Calculated properties

formula	symmetry	method	average interband ε₂ between 800 and 2500 nm
CrCo2Ru	No. 123	r²SCAN	45
AuZnSn2	No. 160	r²SCAN	35
CaScTe2	R-3m	r²SCAN+rVV10	3.1
ordered Hf2Ge0.5Si0.5	No. 97	r²SCAN	24
LaAuSi	No. 187	r²SCAN	28
TaNiPd2	No. 59	r²SCAN	26
Sc8Ni2Rh	No. 12	r²SCAN	31
RhIrGe2	No. 31	r²SCAN	11
Li5Sn2	No. 166	r²SCAN	9.2
La2Pd6GeB	No. 166	r²SCAN	28
La2PtSi2	No. 12	r²SCAN	25
Mg3Co2P2	No. 63	r²SCAN	20
Sc5IrAl4	No. 123	r²SCAN	18
Sc6Sb3As2Se	No. 12	r²SCAN	9.0
LaBi2	No. 65	r²SCAN+rVV10	30
Cu5AuGe2	No. 139	r²SCAN	32
Ca4Mg3Zn	P4/mmm	r²SCAN	9.4
Ir7Sn4B3	No. 176	r²SCAN	36
Ba2AuZn3Ge4	No. 115	r²SCAN	31
La3Ir2Sn7	No. 65	r²SCAN	27
LaMgRhGe2	No. 119	r²SCAN	29
YCu2Sb2	No. 63	r²SCAN	30
TiGaAl	No. 141	r²SCAN	36
La2Ru	Pnma	r²SCAN	35